Within r2SCAN, CsRbMgSn (Amm2) is found to have a formation energy from the elements of -0.2 eV atom⁻¹.